First-principles data

YCeNa2Se4 in P2/m, no. 10 / r²SCAN+rVV10 / average electron effective mass 0.90 m0
rock-salt SrO in Fm-3m, no. 225 / AM05 / average electron effective mass 0.51 m0; vs experiment: electron mass = 0.77 m_e (polaron, Hall mobility)
Ti6O11(OH)2 in C2/m / r2SCAN / average electron effective mass 6.10 m0
AgSrAsO4 in Cmcm, no. 63 / LDA / average electron effective mass 0.35 m0
In2AsPS6 in Pmmm, no. 47 / PBEsol (remark: doubtful) / average electron effective mass 0.66 m0
C22H26Br2CuN2O4 in P-1, no. 2 / r²SCAN+rVV10 / average electron effective mass 14.00 m0
Lu2SSeH2 in P-3m1 / r2SCAN / average electron effective mass 0.29 m0
LiNaSeO4 in I-4, no. 82 / r2SCAN / average electron effective mass 0.66 m0